First-principles data

* Ru2Ni3Ag (space group P4/mmm): PBEsol+DMFT γ 23.868 mJ/(mol K²)
* YSc2Ni3 (space group P4/mmm): PBEsol+DMFT γ 10.746 mJ/(mol K²)
* CoZrSi (space group P6₃mc): PBEsol+DMFT γ 7.026 mJ/(mol K²)
* BiPd₂Y (space group Pm-3m): PBEsol+DMFT γ 3.752 mJ/(mol K²)